Calculated properties

Compound & Space group & Functional & Result \\
\hline
CsCl-type ZrCu & - & PET-MAD-S 1.6 (machine-learned potential) & unit cell volume 34.49 Å³; number of formula units Z 1; volume per atom 17.25 Å³ \\
rhombohedral MoB$_{3}$ & R$\bar{3}$m, #166 & DFT-r2SCAN & volume of the unit cell (hexagonal axes) 219.4 Å³; number of formula units Z 6 \\
orthorhombic Si$_{4}$CGe$_{3}$ & Amm2, #38 & SevenNet-0 (machine-learned potential) & conventional cell volume 299.1 Å³; number of atoms in the cell 16 \\
trigonal Ti$_{3}$SO$_{5}$ & P31m, #157 & r2SCAN+D3(BJ)-ATM & unit cell volume 126.8 Å³; number of formula units Z 1 \\
RbNaAl2Cl8 & R-3, #148 & r2SCAN+rVV10 & unit-cell volume (hexagonal axes) 951.5 Å³; number of formula units Z 3 \\
hexagonal ScP & P6$_{3}$/mmc, #194 & DFT-PBEsol & volume of the conventional unit cell 74.97 Å³; number of formula units Z 2 \\
trigonal MoSnPbO$_{6}$ & P3, #143 & DFT-r2SCAN & volume of the unit cell (9 atoms) 132.0 Å³ \\
tetragonal ZnIrBa$_{2}$N & P4/mmm, #123 & MACE-MPA-0 (machine-learned potential) & cell volume 134.0 Å³; number of formula units Z 1 \\